trigonal GaAlP₂ in P3m1, no. 156 was studied in revPBE, where its cell volume equals 84.60 Å³ and its number of formula units Z equals 1.
Within r²SCAN+rVV10, ZrNbMoS5 in C2/c is found to have a cell volume of 1229 Å³ and a number of atoms in the cell of 64.